{"formula": "C6H20CuN4O6", "sg": "No. 2", "xc": "r2SCAN+rVV10 shifted to the HSE06 gap", "lowest photon energy with direct absorption coefficient α_dir ≥ 1 μm⁻¹ [eV]": 4.58, "calculated blueshift of the absorption onset from the bandgap [eV]": 0.55, "lowest photon energy with direct absorption coefficient α_dir ≥ 10 μm⁻¹ [eV]": 6.49, "α at 589 nm (direct transitions only) [per μm]": 0.00, "maximum theoretical PV efficiency for a 0.5-micrometer-thick absorber (direct absorption only) [%]": 0.0}
{"formula": "CdGe5Br12", "sg": "C2/m", "xc": "r2SCAN+rVV10 shifted to the HSE06 gap", "lowest photon energy with direct absorption coefficient α_dir ≥ 1 μm⁻¹ [eV]": 3.39, "calculated blueshift of the absorption onset from the bandgap [eV]": 0.34, "lowest photon energy with direct absorption coefficient α_dir ≥ 10 μm⁻¹ [eV]": 3.79, "α at 589 nm (direct transitions only) [per μm]": 0.00, "maximum theoretical PV efficiency for a 0.5-micrometer-thick absorber (direct absorption only) [%]": 2.4}
{"formula": "Cs2RbBr3", "sg": "No. 71", "xc": "r2SCAN+rVV10 shifted to the HSE06 gap", "lowest photon energy with direct absorption coefficient α_dir ≥ 1 μm⁻¹ [eV]": 5.55, "calculated blueshift of the absorption onset from the bandgap [eV]": 0.02, "lowest photon energy with direct absorption coefficient α_dir ≥ 10 μm⁻¹ [eV]": 6.22, "α at 589 nm (direct transitions only) [per μm]": 0.00, "maximum theoretical PV efficiency for a 0.5-micrometer-thick absorber (direct absorption only) [%]": 0.0}
{"formula": "ordered Cs0.5Rb0.5CdF3", "sg": "No. 123", "xc": "r2SCAN shifted to the HSE06 gap", "lowest photon energy with direct absorption coefficient α_dir ≥ 1 μm⁻¹ [eV]": 6.90, "calculated blueshift of the absorption onset from the bandgap [eV]": 1.57, "lowest photon energy with direct absorption coefficient α_dir ≥ 10 μm⁻¹ [eV]": 7.41, "α at 589 nm (direct transitions only) [per μm]": 0.00, "maximum theoretical PV efficiency for a 0.5-micrometer-thick absorber (direct absorption only) [%]": 0.0}
{"formula": "β2-Na2UF6", "xc": "r2SCAN+U shifted to the HSE06 gap", "lowest photon energy with direct absorption coefficient α_dir ≥ 1 μm⁻¹ [eV]": 3.74, "calculated blueshift of the absorption onset from the bandgap [eV]": 0.25, "lowest photon energy with direct absorption coefficient α_dir ≥ 10 μm⁻¹ [eV]": 6.91, "α at 589 nm (direct transitions only) [per μm]": 0.00, "maximum theoretical PV efficiency for a 0.5-micrometer-thick absorber (direct absorption only) [%]": 0.3}
{"formula": "Ca2CoNbO6", "sg": "No. 11", "xc": "r2SCAN+U shifted to the HSE06 gap", "lowest photon energy with direct absorption coefficient α_dir ≥ 1 μm⁻¹ [eV]": 3.10, "calculated blueshift of the absorption onset from the bandgap [eV]": 0.05, "lowest photon energy with direct absorption coefficient α_dir ≥ 10 μm⁻¹ [eV]": 3.14, "α at 589 nm (direct transitions only) [per μm]": 0.00, "maximum theoretical PV efficiency for a 0.5-micrometer-thick absorber (direct absorption only) [%]": 3.4}
{"formula": "C9H4FeN2O4", "sg": "No. 14", "xc": "r2SCAN+rVV10 shifted to the HSE06 gap", "lowest photon energy with direct absorption coefficient α_dir ≥ 1 μm⁻¹ [eV]": 3.20, "calculated blueshift of the absorption onset from the bandgap [eV]": 0.04, "lowest photon energy with direct absorption coefficient α_dir ≥ 10 μm⁻¹ [eV]": 5.22, "α at 589 nm (direct transitions only) [per μm]": 0.00, "maximum theoretical PV efficiency for a 0.5-micrometer-thick absorber (direct absorption only) [%]": 1.9}
{"formula": "C16H13Br2ClN2O3", "sg": "No. 4", "xc": "r2SCAN+rVV10 shifted to the HSE06 gap", "lowest photon energy with direct absorption coefficient α_dir ≥ 1 μm⁻¹ [eV]": 4.42, "calculated blueshift of the absorption onset from the bandgap [eV]": 0.02, "lowest photon energy with direct absorption coefficient α_dir ≥ 10 μm⁻¹ [eV]": 5.05, "α at 589 nm (direct transitions only) [per μm]": 0.00, "maximum theoretical PV efficiency for a 0.5-micrometer-thick absorber (direct absorption only) [%]": 0.0}
{"formula": "C6H2Cl3I", "sg": "No. 14", "xc": "r2SCAN+rVV10 shifted to the HSE06 gap", "lowest photon energy with direct absorption coefficient α_dir ≥ 1 μm⁻¹ [eV]": 4.30, "calculated blueshift of the absorption onset from the bandgap [eV]": 0.03, "lowest photon energy with direct absorption coefficient α_dir ≥ 10 μm⁻¹ [eV]": 4.39, "α at 589 nm (direct transitions only) [per μm]": 0.00, "maximum theoretical PV efficiency for a 0.5-micrometer-thick absorber (direct absorption only) [%]": 0.0}
{"formula": "RbHgF2", "sg": "No. 6", "xc": "r2SCAN shifted to the HSE06 gap", "lowest photon energy with direct absorption coefficient α_dir ≥ 1 μm⁻¹ [eV]": 4.12, "calculated blueshift of the absorption onset from the bandgap [eV]": 1.02, "lowest photon energy with direct absorption coefficient α_dir ≥ 10 μm⁻¹ [eV]": 4.28, "α at 589 nm (direct transitions only) [per μm]": 0.00, "maximum theoretical PV efficiency for a 0.5-micrometer-thick absorber (direct absorption only) [%]": 0.0}
{"formula": "C14H17FO4", "sg": "P-1", "xc": "r2SCAN+rVV10 shifted to the HSE06 gap", "lowest photon energy with direct absorption coefficient α_dir ≥ 1 μm⁻¹ [eV]": 4.72, "calculated blueshift of the absorption onset from the bandgap [eV]": 0.03, "lowest photon energy with direct absorption coefficient α_dir ≥ 10 μm⁻¹ [eV]": 5.36, "α at 589 nm (direct transitions only) [per μm]": 0.00, "maximum theoretical PV efficiency for a 0.5-micrometer-thick absorber (direct absorption only) [%]": 0.0}
{"formula": "SiSeBr", "sg": "No. 10", "xc": "r2SCAN+rVV10 shifted to the HSE06 gap", "lowest photon energy with direct absorption coefficient α_dir ≥ 1 μm⁻¹ [eV]": 3.23, "calculated blueshift of the absorption onset from the bandgap [eV]": 0.45, "lowest photon energy with direct absorption coefficient α_dir ≥ 10 μm⁻¹ [eV]": 4.05, "α at 589 nm (direct transitions only) [per μm]": 0.00, "maximum theoretical PV efficiency for a 0.5-micrometer-thick absorber (direct absorption only) [%]": 3.2}
{"formula": "CaAlTaO5", "sg": "No. 14", "xc": "r2SCAN shifted to the HSE06 gap", "lowest photon energy with direct absorption coefficient α_dir ≥ 1 μm⁻¹ [eV]": 5.87, "calculated blueshift of the absorption onset from the bandgap [eV]": 0.29, "lowest photon energy with direct absorption coefficient α_dir ≥ 10 μm⁻¹ [eV]": 6.18, "α at 589 nm (direct transitions only) [per μm]": 0.00, "maximum theoretical PV efficiency for a 0.5-micrometer-thick absorber (direct absorption only) [%]": 0.0}
{"formula": "K3GeO3(NH2)", "sg": "P-1", "xc": "r2SCAN shifted to the HSE06 gap", "lowest photon energy with direct absorption coefficient α_dir ≥ 1 μm⁻¹ [eV]": 5.38, "calculated blueshift of the absorption onset from the bandgap [eV]": 0.37, "lowest photon energy with direct absorption coefficient α_dir ≥ 10 μm⁻¹ [eV]": 5.97, "α at 589 nm (direct transitions only) [per μm]": 0.00, "maximum theoretical PV efficiency for a 0.5-micrometer-thick absorber (direct absorption only) [%]": 0.0}
{"formula": "RbCo2CrCl8", "sg": "No. 148", "xc": "r2SCAN+U+rVV10 shifted to the HSE06 gap", "lowest photon energy with direct absorption coefficient α_dir ≥ 1 μm⁻¹ [eV]": 3.01, "calculated blueshift of the absorption onset from the bandgap [eV]": 0.03, "lowest photon energy with direct absorption coefficient α_dir ≥ 10 μm⁻¹ [eV]": 3.12, "α at 589 nm (direct transitions only) [per μm]": 0.00, "maximum theoretical PV efficiency for a 0.5-micrometer-thick absorber (direct absorption only) [%]": 4.3}
{"formula": "PbMgMn2F8", "sg": "No. 65", "xc": "r2SCAN+U shifted to the HSE06 gap", "lowest photon energy with direct absorption coefficient α_dir ≥ 1 μm⁻¹ [eV]": 5.40, "calculated blueshift of the absorption onset from the bandgap [eV]": 0.32, "lowest photon energy with direct absorption coefficient α_dir ≥ 10 μm⁻¹ [eV]": 6.24, "α at 589 nm (direct transitions only) [per μm]": 0.00, "maximum theoretical PV efficiency for a 0.5-micrometer-thick absorber (direct absorption only) [%]": 0.0}
{"formula": "boron monosulfide (BS)", "sg": "No. 160", "xc": "r2SCAN+rVV10 shifted to the HSE06 gap", "lowest photon energy with direct absorption coefficient α_dir ≥ 1 μm⁻¹ [eV]": 4.25, "calculated blueshift of the absorption onset from the bandgap [eV]": 1.30, "lowest photon energy with direct absorption coefficient α_dir ≥ 10 μm⁻¹ [eV]": 4.74, "α at 589 nm (direct transitions only) [per μm]": 0.00, "maximum theoretical PV efficiency for a 0.5-micrometer-thick absorber (direct absorption only) [%]": 0.0}
{"formula": "neodymium tungstate (Nd2W3O12)", "sg": "No. 15", "xc": "r2SCAN shifted to the HSE06 gap", "remark": "4f levels left out", "lowest photon energy with direct absorption coefficient α_dir ≥ 1 μm⁻¹ [eV]": 5.53, "calculated blueshift of the absorption onset from the bandgap [eV]": 0.25, "lowest photon energy with direct absorption coefficient α_dir ≥ 10 μm⁻¹ [eV]": 5.66, "α at 589 nm (direct transitions only) [per μm]": 0.00, "maximum theoretical PV efficiency for a 0.5-micrometer-thick absorber (direct absorption only) [%]": 0.0}
{"formula": "Na2BiCrF8", "sg": "Cmmm", "xc": "r2SCAN+U shifted to the HSE06 gap", "lowest photon energy with direct absorption coefficient α_dir ≥ 1 μm⁻¹ [eV]": 5.21, "calculated blueshift of the absorption onset from the bandgap [eV]": 0.72, "lowest photon energy with direct absorption coefficient α_dir ≥ 10 μm⁻¹ [eV]": 6.98, "α at 589 nm (direct transitions only) [per μm]": 0.00, "maximum theoretical PV efficiency for a 0.5-micrometer-thick absorber (direct absorption only) [%]": 0.0}
{"formula": "K3SbO4", "sg": "No. 13", "xc": "r2SCAN shifted to the HSE06 gap", "lowest photon energy with direct absorption coefficient α_dir ≥ 1 μm⁻¹ [eV]": 4.12, "calculated blueshift of the absorption onset from the bandgap [eV]": 0.40, "lowest photon energy with direct absorption coefficient α_dir ≥ 10 μm⁻¹ [eV]": 4.93, "α at 589 nm (direct transitions only) [per μm]": 0.00, "maximum theoretical PV efficiency for a 0.5-micrometer-thick absorber (direct absorption only) [%]": 0.0}
{"formula": "Hf15SiO32", "sg": "No. 1", "xc": "r2SCAN shifted to the HSE06 gap", "lowest photon energy with direct absorption coefficient α_dir ≥ 1 μm⁻¹ [eV]": 5.94, "calculated blueshift of the absorption onset from the bandgap [eV]": 0.14, "lowest photon energy with direct absorption coefficient α_dir ≥ 10 μm⁻¹ [eV]": 6.63, "α at 589 nm (direct transitions only) [per μm]": 0.00, "maximum theoretical PV efficiency for a 0.5-micrometer-thick absorber (direct absorption only) [%]": 0.0}
{"formula": "manganese(III) metaphosphate (MnP3O9)", "sg": "No. 2", "xc": "r2SCAN+U shifted to the HSE06 gap", "lowest photon energy with direct absorption coefficient α_dir ≥ 1 μm⁻¹ [eV]": 3.45, "calculated blueshift of the absorption onset from the bandgap [eV]": 0.11, "lowest photon energy with direct absorption coefficient α_dir ≥ 10 μm⁻¹ [eV]": 4.43, "α at 589 nm (direct transitions only) [per μm]": 0.00, "maximum theoretical PV efficiency for a 0.5-micrometer-thick absorber (direct absorption only) [%]": 1.4}
{"formula": "Tl2CaP2O6", "sg": "R-3m", "xc": "r2SCAN shifted to the HSE06 gap", "lowest photon energy with direct absorption coefficient α_dir ≥ 1 μm⁻¹ [eV]": 5.12, "calculated blueshift of the absorption onset from the bandgap [eV]": 0.44, "lowest photon energy with direct absorption coefficient α_dir ≥ 10 μm⁻¹ [eV]": 5.21, "α at 589 nm (direct transitions only) [per μm]": 0.00, "maximum theoretical PV efficiency for a 0.5-micrometer-thick absorber (direct absorption only) [%]": 0.0}
{"formula": "SrAg2PbCl6", "sg": "No. 148", "xc": "r2SCAN shifted to the HSE06 gap with spin–orbit coupling", "lowest photon energy with direct absorption coefficient α_dir ≥ 1 μm⁻¹ [eV]": 4.08, "calculated blueshift of the absorption onset from the bandgap [eV]": 0.11, "lowest photon energy with direct absorption coefficient α_dir ≥ 10 μm⁻¹ [eV]": 4.11, "α at 589 nm (direct transitions only) [per μm]": 0.00, "maximum theoretical PV efficiency for a 0.5-micrometer-thick absorber (direct absorption only) [%]": 0.0}
{"formula": "(NH4)2VOF4", "sg": "No. 33", "xc": "r2SCAN+U+rVV10 shifted to the HSE06 gap", "lowest photon energy with direct absorption coefficient α_dir ≥ 1 μm⁻¹ [eV]": 4.28, "calculated blueshift of the absorption onset from the bandgap [eV]": 0.18, "lowest photon energy with direct absorption coefficient α_dir ≥ 10 μm⁻¹ [eV]": 6.63, "α at 589 nm (direct transitions only) [per μm]": 0.00, "maximum theoretical PV efficiency for a 0.5-micrometer-thick absorber (direct absorption only) [%]": 0.0}
{"formula": "C16H20Cu2MgN2O22", "sg": "P-1", "xc": "r2SCAN+rVV10 shifted to the HSE06 gap", "lowest photon energy with direct absorption coefficient α_dir ≥ 1 μm⁻¹ [eV]": 3.66, "calculated blueshift of the absorption onset from the bandgap [eV]": 0.06, "lowest photon energy with direct absorption coefficient α_dir ≥ 10 μm⁻¹ [eV]": 3.71, "α at 589 nm (direct transitions only) [per μm]": 0.00, "maximum theoretical PV efficiency for a 0.5-micrometer-thick absorber (direct absorption only) [%]": 0.7}
{"formula": "Ba2FeInO5", "sg": "No. 74", "xc": "r2SCAN+U shifted to the HSE06 gap", "lowest photon energy with direct absorption coefficient α_dir ≥ 1 μm⁻¹ [eV]": 3.89, "calculated blueshift of the absorption onset from the bandgap [eV]": 0.77, "lowest photon energy with direct absorption coefficient α_dir ≥ 10 μm⁻¹ [eV]": 4.16, "α at 589 nm (direct transitions only) [per μm]": 0.00, "maximum theoretical PV efficiency for a 0.5-micrometer-thick absorber (direct absorption only) [%]": 0.3}
{"formula": "thallium(I) oxalate (Tl2C2O4)", "sg": "No. 14", "xc": "r2SCAN shifted to the HSE06 gap", "lowest photon energy with direct absorption coefficient α_dir ≥ 1 μm⁻¹ [eV]": 4.32, "calculated blueshift of the absorption onset from the bandgap [eV]": 0.27, "lowest photon energy with direct absorption coefficient α_dir ≥ 10 μm⁻¹ [eV]": 4.40, "α at 589 nm (direct transitions only) [per μm]": 0.00, "maximum theoretical PV efficiency for a 0.5-micrometer-thick absorber (direct absorption only) [%]": 0.0}
{"formula": "potassium selenate tellurate (K2(H6TeO6)(SeO4))", "sg": "No. 15", "xc": "r2SCAN shifted to the HSE06 gap", "lowest photon energy with direct absorption coefficient α_dir ≥ 1 μm⁻¹ [eV]": 6.06, "calculated blueshift of the absorption onset from the bandgap [eV]": 0.35, "lowest photon energy with direct absorption coefficient α_dir ≥ 10 μm⁻¹ [eV]": 6.87, "α at 589 nm (direct transitions only) [per μm]": 0.00, "maximum theoretical PV efficiency for a 0.5-micrometer-thick absorber (direct absorption only) [%]": 0.0}
{"formula": "RbCrUO6(NO3)", "sg": "P21/c", "xc": "r2SCAN shifted to the HSE06 gap", "lowest photon energy with direct absorption coefficient α_dir ≥ 1 μm⁻¹ [eV]": 4.00, "calculated blueshift of the absorption onset from the bandgap [eV]": 0.06, "lowest photon energy with direct absorption coefficient α_dir ≥ 10 μm⁻¹ [eV]": 4.10, "α at 589 nm (direct transitions only) [per μm]": 0.00, "maximum theoretical PV efficiency for a 0.5-micrometer-thick absorber (direct absorption only) [%]": 0.0}
{"formula": "MgAu2F8", "sg": "C2/m", "xc": "r2SCAN+rVV10 shifted to the HSE06 gap", "lowest photon energy with direct absorption coefficient α_dir ≥ 1 μm⁻¹ [eV]": 3.96, "calculated blueshift of the absorption onset from the bandgap [eV]": 0.28, "lowest photon energy with direct absorption coefficient α_dir ≥ 10 μm⁻¹ [eV]": 5.99, "α at 589 nm (direct transitions only) [per μm]": 0.00, "maximum theoretical PV efficiency for a 0.5-micrometer-thick absorber (direct absorption only) [%]": 0.2}
{"formula": "K2Tl3AgBr6", "sg": "No. 12", "xc": "r2SCAN+rVV10 shifted to the HSE06 gap", "lowest photon energy with direct absorption coefficient α_dir ≥ 1 μm⁻¹ [eV]": 3.93, "calculated blueshift of the absorption onset from the bandgap [eV]": 0.45, "lowest photon energy with direct absorption coefficient α_dir ≥ 10 μm⁻¹ [eV]": 4.18, "α at 589 nm (direct transitions only) [per μm]": 0.00, "maximum theoretical PV efficiency for a 0.5-micrometer-thick absorber (direct absorption only) [%]": 0.2}